r²SCAN run on CoGa5Yb (P4/mmm) finished: electrons per atom (filled shells, Ga 4s) = 1.0, band centre from the Fermi level (filled shells, Ga 4s) = -6.41 eV, electrons per atom (filled shells, Ga 4p) = 1.9, band centre from the Fermi level (filled shells, Ga 4p) = -3.53 eV
r²SCAN run on KHAs2O6 (P21/c) finished: electrons per atom (filled shells, K 3p) = 6.0, band centre from the valence band top (filled shells, K 3p) = -10.55 eV, electrons per atom (filled shells, H 1s) = 0.3, band centre from the valence band top (filled shells, H 1s) = -6.12 eV, electrons per atom (filled shells, As 4s) = 0.6, band centre from the valence band top (filled shells, As 4s) = -9.26 eV
r²SCAN+rVV10 run on Ca3Fr2I8 (C2/m) finished: electrons per atom (filled shells, I 5p) = 5.7, band centre from the valence band top (filled shells, I 5p) = -0.97 eV
r²SCAN run on Cu2NiTe4 (Imma) finished: electrons per atom (filled shells, Te 5p) = 4.4, band centre from the Fermi level (filled shells, Te 5p) = -3.36 eV
r²SCAN run on Ca2CoLa6Ru (Fm-3m) finished: electrons per atom (filled shells, Ru 4d) = 7.4, band centre from the Fermi level (filled shells, Ru 4d) = -2.46 eV
r²SCAN run on VAl10 (Fd-3m) finished: electrons per atom (filled shells, V 3d) = 4.3, band centre from the Fermi level (filled shells, V 3d) = -1.97 eV, electrons per atom (filled shells, Al 3p) = 2.1, band centre from the Fermi level (filled shells, Al 3p) = -4.15 eV
r²SCAN run on GeMn2Ru (F-43m) finished: electrons per atom (filled shells, Ge 4p) = 3.2, band centre from the Fermi level (filled shells, Ge 4p) = -4.58 eV
r²SCAN+rVV10 run on AsBiHg (Cmcm) finished: electrons per atom (filled shells, As 4s) = 1.8, band centre from the Fermi level (filled shells, As 4s) = -10.71 eV, electrons per atom (filled shells, As 4p) = 3.7, band centre from the Fermi level (filled shells, As 4p) = -2.98 eV
r²SCAN+rVV10 run on BaAu2GeSe2S2 (C2) finished: electrons per atom (filled shells, Ba 5p) = 6.0, band centre from the valence band top (filled shells, Ba 5p) = -13.50 eV, electrons per atom (filled shells, Au 5d) = 9.6, band centre from the valence band top (filled shells, Au 5d) = -3.66 eV, electrons per atom (filled shells, Ge 4s) = 1.3, band centre from the valence band top (filled shells, Ge 4s) = -10.63 eV
r²SCAN run on Ca3NiPd8 (R-3m) finished: electrons per atom (filled shells, Ni 3d) = 8.8, band centre from the Fermi level (filled shells, Ni 3d) = -1.87 eV, electrons per atom (filled shells, Pd 4d) = 9.5, band centre from the Fermi level (filled shells, Pd 4d) = -2.62 eV
r²SCAN run on InLa12Si5 (Immm) finished: electrons per atom (filled shells, La 5d) = 2.2, band centre from the Fermi level (filled shells, La 5d) = -1.42 eV, electrons per atom (filled shells, La 4f) = 0.1, band centre from the Fermi level (filled shells, La 4f) = -1.15 eV, electrons per atom (filled shells, In 5s) = 1.2, band centre from the Fermi level (filled shells, In 5s) = -5.11 eV
r²SCAN run on HfPd5Zn (P4/mmm) finished: electrons per atom (filled shells, Hf 5d) = 2.7, band centre from the Fermi level (filled shells, Hf 5d) = -2.96 eV, electrons per atom (filled shells, Pd 4d) = 9.4, band centre from the Fermi level (filled shells, Pd 4d) = -2.67 eV, electrons per atom (filled shells, Zn 3d) = 10, band centre from the Fermi level (filled shells, Zn 3d) = -6.79 eV
r²SCAN run on Sc2HfAu3 (Cmmm) finished: electrons per atom (filled shells, Sc 3d) = 1.8, band centre from the Fermi level (filled shells, Sc 3d) = -2.45 eV, electrons per atom (filled shells, Hf 5d) = 3.1, band centre from the Fermi level (filled shells, Hf 5d) = -2.88 eV, electrons per atom (filled shells, Au 5d) = 9.5, band centre from the Fermi level (filled shells, Au 5d) = -5.37 eV
r²SCAN+rVV10 run on RbScIn2Br6 (R-3) finished: electrons per atom (filled shells, Rb 4p) = 6.0, band centre from the valence band top (filled shells, Rb 4p) = -9.95 eV, electrons per atom (filled shells, Sc 3d) = 1.5, electrons per atom (filled shells, In 5s) = 1.9, band centre from the valence band top (filled shells, In 5s) = -2.09 eV, electrons per atom (filled shells, In 5p) = 0.8
r²SCAN run on Ba2Ir4O18Ti3 (P21/c) finished: electrons per atom (filled shells, Ba 5p) = 5.9, band centre from the valence band top (filled shells, Ba 5p) = -11.23 eV, electrons per atom (filled shells, Ti 3d) = 1.9, band centre from the valence band top (filled shells, Ti 3d) = -4.20 eV, electrons per atom (filled shells, Ir 5d) = 6.4, band centre from the valence band top (filled shells, Ir 5d) = -4.35 eV
r²SCAN+U run on CoO4Ru (I41md) finished: electrons per atom (filled shells, Co 3d) = 7.1, band centre from the Fermi level (filled shells, Co 3d) = -3.01 eV, electrons per atom (filled shells, Ru 4d) = 5.7, band centre from the Fermi level (filled shells, Ru 4d) = -3.82 eV, electrons per atom (filled shells, O 2p) = 4.8, band centre from the Fermi level (filled shells, O 2p) = -4.35 eV
r²SCAN+rVV10 run on Cl4KLiSr (P21/m) finished: electrons per atom (filled shells, K 3p) = 6.0, band centre from the valence band top (filled shells, K 3p) = -11.37 eV, electrons per atom (filled shells, Cl 3p) = 5.8, band centre from the valence band top (filled shells, Cl 3p) = -1.21 eV
r²SCAN run on CuNiS2 (Pmn21) finished: electrons per atom (filled shells, Cu 3d) = 9.6, band centre from the Fermi level (filled shells, Cu 3d) = -2.55 eV, electrons per atom (filled shells, Ni 3d) = 8.6, band centre from the Fermi level (filled shells, Ni 3d) = -2.36 eV, electrons per atom (filled shells, S 3p) = 4.7, band centre from the Fermi level (filled shells, S 3p) = -4.27 eV
r²SCAN run on AlNi2Zr2 (P4/mbm) finished: electrons per atom (filled shells, Zr 4d) = 3.2, band centre from the Fermi level (filled shells, Zr 4d) = -2.38 eV, electrons per atom (filled shells, Ni 3d) = 8.8, band centre from the Fermi level (filled shells, Ni 3d) = -2.31 eV, electrons per atom (filled shells, Al 3p) = 2.5, band centre from the Fermi level (filled shells, Al 3p) = -2.64 eV
r²SCAN+rVV10 run on La8P3OS4 (R-3m) finished: electrons per atom (filled shells, La 5d) = 1.9, band centre from the Fermi level (filled shells, La 5d) = -3.01 eV, electrons per atom (filled shells, La 4f) = 0.2, band centre from the Fermi level (filled shells, La 4f) = -2.49 eV, electrons per atom (filled shells, P 3p) = 3.7, band centre from the Fermi level (filled shells, P 3p) = -2.66 eV
r²SCAN run on B6CaCo2 (Immm) finished: electrons per atom (filled shells, Co 3d) = 7.8, band centre from the Fermi level (filled shells, Co 3d) = -2.61 eV, electrons per atom (filled shells, B 2p) = 2.6, band centre from the Fermi level (filled shells, B 2p) = -5.17 eV
r²SCAN run on BFeW (Pnma) finished: electrons per atom (filled shells, W 5d) = 4.9, band centre from the Fermi level (filled shells, W 5d) = -3.82 eV, electrons per atom (filled shells, Fe 3d) = 6.7, band centre from the Fermi level (filled shells, Fe 3d) = -3.08 eV, electrons per atom (filled shells, B 2p) = 2.8, band centre from the Fermi level (filled shells, B 2p) = -4.68 eV
r²SCAN run on Sr(N3)2 (Fddd) finished: electrons per atom (filled shells, N 2p) = 3.3, band centre from the valence band top (filled shells, N 2p) = -4.17 eV
r²SCAN+U run on Co2(PO4)(OH) (Pnnm) finished: electrons per atom (filled shells, O 2p) = 5.1, band centre from the valence band top (filled shells, O 2p) = -4.13 eV
r²SCAN run on Ba3Pt3Zn8 (Immm) finished: electrons per atom (filled shells, Ba 5p) = 6.0, band centre from the Fermi level (filled shells, Ba 5p) = -13.86 eV, electrons per atom (filled shells, Pt 5d) = 9.4, band centre from the Fermi level (filled shells, Pt 5d) = -2.98 eV, electrons per atom (filled shells, Zn 3d) = 10, band centre from the Fermi level (filled shells, Zn 3d) = -7.44 eV
r²SCAN run on B6Ce (Pm-3m) finished: electrons per atom (filled shells, Ce 5d) = 1.6, band centre from the Fermi level (filled shells, Ce 5d) = -4.80 eV, electrons per atom (filled shells, Ce 4f) = 1.3, band centre from the Fermi level (filled shells, Ce 4f) = -0.48 eV, electrons per atom (filled shells, B 2p) = 2.4, band centre from the Fermi level (filled shells, B 2p) = -5.77 eV
r²SCAN+rVV10 run on Tl3Pb2NpSe6 (C2/m) finished: electrons per atom (filled shells, Tl 6s) = 1.9, band centre from the valence band top (filled shells, Tl 6s) = -4.27 eV, electrons per atom (filled shells, Tl 6p) = 1.0, electrons per atom (filled shells, Pb 6s) = 1.9, band centre from the valence band top (filled shells, Pb 6s) = -6.88 eV, electrons per atom (filled shells, Pb 6p) = 1.6
r²SCAN run on CuLu2S4Tl (Cmcm) finished: electrons per atom (filled shells, Tl 6s) = 1.9, band centre from the valence band top (filled shells, Tl 6s) = -4.51 eV, electrons per atom (filled shells, Tl 6p) = 0.9, electrons per atom (filled shells, Lu 5d) = 1.9, electrons per atom (filled shells, Lu 4f) = 14, band centre from the valence band top (filled shells, Lu 4f) = -5.09 eV
r²SCAN run on BCo2Ta (P21/c) finished: electrons per atom (filled shells, Ta 5d) = 4.0, band centre from the Fermi level (filled shells, Ta 5d) = -3.24 eV, electrons per atom (filled shells, Co 3d) = 7.8, band centre from the Fermi level (filled shells, Co 3d) = -2.50 eV, electrons per atom (filled shells, B 2p) = 2.8, band centre from the Fermi level (filled shells, B 2p) = -4.36 eV
r²SCAN run on kappa-phase Hf9Mo4Si finished: electrons per atom (filled shells, Hf 5d) = 2.9, band centre from the Fermi level (filled shells, Hf 5d) = -1.77 eV, electrons per atom (filled shells, Mo 4d) = 5.3, band centre from the Fermi level (filled shells, Mo 4d) = -2.11 eV, electrons per atom (filled shells, Si 3p) = 3.2, band centre from the Fermi level (filled shells, Si 3p) = -3.12 eV
r²SCAN+U run on Cr2O6ScY (R3) finished: electrons per atom (filled shells, O 2p) = 5.0, band centre from the valence band top (filled shells, O 2p) = -3.24 eV
r²SCAN run on Ga3GeLa2 (Pmm2) finished: electrons per atom (filled shells, La 5d) = 2.1, band centre from the Fermi level (filled shells, La 5d) = -1.90 eV, electrons per atom (filled shells, La 4f) = 0.1, band centre from the Fermi level (filled shells, La 4f) = -1.75 eV, electrons per atom (filled shells, Ga 4s) = 1.0, band centre from the Fermi level (filled shells, Ga 4s) = -7.03 eV